First-principles data

PbHgI4 (Cm) was studied in r2SCAN+rVV10, where its cell volume V equals 498.0 Å³ and its number of atoms in the cell equals 12.
Within r²SCAN, Y16ZnRu15O48 (P-1) is found to have a cell volume V of 915.2 Å³ and a number of atoms in the cell of 80.
Ca4BiAs2 (I-42d, tetragonal) was studied in r2SCAN+rVV10, where its cell volume V (Z = 4) equals 760.8 Å³ and its volume per atom equals 27.17 Å³.
Co2Ni3Al3 (P4/mmm, tetragonal) was studied in PET-OMat-S (machine-learned potential), where its cell volume V (Z = 1) equals 93.24 Å³.
Within GGA-PBEsol, HfRhPdCu (Pmmm, orthorhombic) is found to have a cell volume V of 58.20 Å³, a number of atoms in the cell of 4 and a volume per atom of 14.55 Å³.
Within EAM (force field), Co2Ni3Al4 (Pmmm, orthorhombic) (remark: doubtful: it relaxed to a cell whose proportions differ from the given one's by over 8%) is found to have a cell volume V of 143.5 Å³, a number of atoms in the cell of 9 and a volume per atom of 15.94 Å³.
RbTl2BSe3 (P213) was studied in r2SCAN+rVV10, where its cell volume V equals 848.1 Å³ and its number of formula units Z equals 4.
Ca2CdAsBi (Cmc2_1, orthorhombic) was studied in r²SCAN, where its cell volume V (Z = 4) equals 573.4 Å³.